Computed values

compound; space group; case; theory; remark; result
monoclinic In7P4As3; Cm, monoclinic; biaxial ε_∥ = +1.2%, (001) plane; PBEsol+D3(BJ); -; average volume per atom 26.6 Å3/atom
monoclinic ordered Na0.5Li1.5SO4; P21, monoclinic; -; DFT (r2SCAN); -; ε(0) 4.9
AgSc; -; (110) film, about 7 Å thick, with Mg for the outermost Sc; DFT-PBEsol; -; E_vac − E_F 3.77 eV
L11 AgPt; R-3m, rhombohedral; -; DFT-PBEsol; -; "lowest zone-center optical phonon frequency (negative if imaginary) 77.45 cm^-1; ρ_ab (phonon-limited, 300 K) 3.735 μΩ-cm; phonon resistivity ρ_ph parallel to c at T = 300 K 3.686 μΩ-cm; e-ph coupling constant 0.188; electronic mean free path at T = 300 K 28.38 nm"
BaNb2O6; P4; -; DFT (r2SCAN); -; net spin moment 0.00 μ_B/atom
tetragonal ScLiF4; I41/a, tetragonal; -; DD-r2SCANH; -; calculated energy gap 12.18 eV
WSSe; -; neutral S vacancy in a sheet, 36-atom host supercell; DFT-PBE; doubtful; valence band maximum below the vacuum level 5.68 eV
tetragonal Ni5NbTe2; I4/mmm, tetragonal; compare: mixture; LDA against the same mixture; -; ΔE_LDA vs. competing-phase mixture -13 meV atom⁻¹
cubic NbK3Se4; I-43m, cubic; -; hybrid DFT (HSE06); -; calculated energy gap 2.47 eV
tetragonal Tl3RbTe4; I422, tetragonal; -; r2SCAN+rVV10; -; net spin moment 0.00 μ_B/atom
delta-AlO2H; Pmn21, orthorhombic; -; DFT (r2SCAN); -; optical dielectric constant calculated with r2SCAN 3.04
tetragonal Al5MoTi2; P4/mmm, tetragonal; -; DFT-PBEsol; -; "Hill shear modulus 67.33 GPa; isotropic Young's modulus in the Voigt–Reuss–Hill (VRH) scheme 172.1 GPa; stiffness matrix element C11 176.8 GPa; stiffness matrix element C12 133.3 GPa; stiffness matrix element C13 84.85 GPa; stiffness matrix element C33 202.8 GPa"